First-principles data

barium zinc tin germanide (Ba2Zn2SnGe) [P-6m2]
functional: r2SCAN
electronic density of states N(EF) with SO coupling: 0.19 per eV per atom

lithium strontium iron nitride (LiSr2Fe2N3) [C2/c]
functional: r2SCAN
square root of the a-axis mean-square displacement of Li at 298 K: 0.116 angstrom
b-axis RMS displacement of Li at 298 K: 0.126 angstrom
u_rms of Li along c at 298 K: 0.107 angstrom
square root of the a-axis mean-square displacement of Sr at 298 K: 0.087 angstrom
b-axis RMS displacement of Sr at 298 K: 0.080 angstrom
u_rms of Sr along c at 298 K: 0.086 angstrom

C14H16N4O3 [P-1]
functional: r2SCAN+rVV10
energy separation ΔE to the next valence band: 0.01 eV

calcium scandium sulfide (Ca2Sc3S6) [C2/m]
functional: r2SCAN
average partial charge on calcium by Bader partitioning: 1.49 e
average partial charge on scandium by Bader partitioning: 1.82 e
average partial charge on sulfur by Bader partitioning: -1.41 e

HgMg3S3Te [R3m]
functional: PET-MAD-S 1.6 (machine-learned potential)
lowest optical-branch frequency at the BZ center (negative for an imaginary mode): 30.31 cm^-1

zirconium tungsten molybdenum nitride (ZrW2MoN2) [P4mm], boron replacing nitrogen (next to 1 Mo and 5 W), 12.5% B
functional: r2SCAN+SOC
density of states within about 0.4 eV of the Fermi energy: 0.591 states/eV per atom

SrS2 (strontium disulfide) [C2/c], (010) face, 11.2 Å film
functional: r2SCAN+rVV10
surface energy: 0.91 J/m^2

NbS (niobium(II) sulfide) [P-6m2], -2% biaxial strain in the (10-10) plane
functional: PBEsol+DMFT
largest long-lived d-shell local moment in the paramagnetic state: 0.137 Bohr magnetons
largest instantaneous d-shell magnetic moment: 1.714 Bohr magnetons
quasiparticle mass enhancement: 1.112